Computed values

BaSi (space group Cmcm) was studied in r2SCAN, where its conventional cell volume equals 252.8 Å³, its number of atoms in the cell equals 8 and its volume per atom equals 31.60 Å³. TiCr2B2 (space group I4/mmm) was studied in r2SCAN, where its unit cell volume equals 99.20 Å³ and its number of atoms in the cell equals 10. TiPd3 (space group P63/mmc) was studied in PBEsol, where its volume of the conventional unit cell equals 115.8 Å³ and its number of formula units Z equals 2. ZrMo2N4 (space group Cmc21) was studied in r2SCAN, where its cell volume (28 atoms) equals 317.2 Å³ and its volume per atom equals 11.33 Å³. BiSb3S8 (space group Cm) was studied in r²SCAN+D3(BJ), where its unit-cell volume (Z = 2) equals 571.6 Å³. Within PET-MAD-S 1.6 (machine-learned potential), ScZnAlO4 (space group R3m) is found to have a cell volume (hexagonal axes) of 226.5 Å³, a number of formula units Z of 3 and a volume per atom of 10.78 Å³. Within PBEsol, BaMnAlIn2 (space group P4/mmm) is found to have a unit cell volume (5 atoms) of 120.7 Å³ and a volume per atom of 24.15 Å³. tetragonal SrTiO3 (space group I4/mcm) was studied in CHGNet 0.3.0 (machine-learned potential), where its unit cell volume equals 245.2 Å³, its number of formula units Z equals 4 and its volume per atom equals 12.26 Å³. TiMoS5 (space group Pm) was studied in PET-OMAD-S (machine-learned potential), where its unit-cell volume (7 atoms) equals 152.6 Å³. MgSn2O3 (space group C2/m) was studied in PET-OMat-S+D3(BJ) (machine-learned potential), where its volume of the conventional unit cell equals 409.3 Å³ and its number of formula units Z equals 4. BaTiSe3 (space group P63/mmc) was studied in r²SCAN+rVV10, where its unit-cell volume (Z = 2) equals 257.0 Å³. η2-AlCu (space group C2/m) was studied in r2SCAN, where its cell volume (20 atoms) equals 273.5 Å³. elpasolite Cs2KCoF6 was studied in r²SCAN+rVV10, where its unit-cell volume equals 681.2 Å³ and its number of formula units Z equals 4. Cr2WO5 (space group C2/c) was studied in r²SCAN+U, where its volume of the unit cell (32 atoms) equals 342.1 Å³ and its volume per atom equals 10.69 Å³. Within r²SCAN+U, RbFeSiO4 (space group Pna21) is found to have a unit-cell volume (Z = 4) of 452.5 Å³. Within r²SCAN-L, K2PbSe2O8 (space group R-3m) is found to have a cell volume V (hexagonal axes, Z = 3) of 597.2 Å³. MgCuGa (space group Amm2) was studied in r2SCAN, where its cell volume (Z = 8) equals 372.0 Å³. Within PBEsol, Sc4GaB3O12 (space group P-1) is found to have a cell volume (Z = 1) of 226.7 Å³. Within PET-OMat-S (machine-learned potential), MgCdSnS3 (space group P3m1) is found to have a unit-cell volume of 127.8 Å³ and a number of atoms in the cell of 6. Within PBE, RuNiGe2 (space group Pmn21) is found to have a cell volume (Z = 2) of 117.4 Å³. InAlPSb (space group P-4m2) was studied in r2SCAN, where its conventional cell volume equals 218.5 Å³, its number of formula units Z equals 2 and its volume per atom equals 27.31 Å³. NaMgSb (space group P4/nmm) was studied in SevenNet-l3i5 (machine-learned potential), where its unit cell volume (Z = 2) equals 166.9 Å³. Within PBEsol, Sn4Si7C (space group Pm) is found to have a unit cell volume of 265.0 Å³ and a number of formula units Z of 1. InAlN2 (space group Cm) was studied in PET-OMAD-S (machine-learned potential), where its conventional cell volume (16 atoms) equals 205.1 Å³ and its volume per atom equals 12.82 Å³. TaNb10 (space group C2/m) was studied in r2SCAN, where its volume of the unit cell (Z = 2) equals 395.5 Å³. Within r²SCAN+D4, Al3P2Sb (space group P-4m2) is found to have a unit cell volume (12 atoms) of 276.1 Å³ and a volume per atom of 23.00 Å³. CuIrNiAl (space group R3m) was studied in optB88-vdW, where its unit cell volume (hexagonal axes) equals 308.9 Å³ and its number of atoms in the cell equals 24. ZnBi2TiO6 (space group R3) was studied in PBE, where its cell volume (hexagonal axes, Z = 3) equals 404.4 Å³. Within PBE+D3(BJ), wurtzite InSb is found to have a cell volume of 139.0 Å³ and a number of atoms in the cell of 4. stishovite (SiO2) was studied in revPBE, where its cell volume V (6 atoms) equals 49.02 Å³ and its volume per atom equals 8.171 Å³. Within PET-MAD-S 1.6 (machine-learned potential), LaPtP (space group I41md) is found to have a conventional cell volume (Z = 4) of 254.4 Å³ and a volume per atom of 21.20 Å³. Within r2SCAN, Hg7Se5Te2 (space group R3m) is found to have a cell volume V (hexagonal axes, 42 atoms) of 1311 Å³ and a volume per atom of 31.21 Å³.